Formula  Space group  Functional  Result
FeB-type MnB  -  r2SCAN, with independent particles  imaginary part of the film's refractive index at 193 nm 2.00; n (film, λ = 193 nm) 1.92; absorber thickness for OD = 3 at λ = 193 nm 53 nm
Ba₃OsN₃  P6₃/m  r2SCAN with the gap of HSE06, with independent particles  imaginary part of the film's refractive index at 193 nm 1.06; n (film, λ = 193 nm) 1.86
AuCd₃  Pm3̄m  r2SCAN, with independent particles  imaginary part of the film's refractive index at 193 nm 1.32; n (film, λ = 193 nm) 0.66; absorber thickness for OD = 3 at λ = 193 nm 88 nm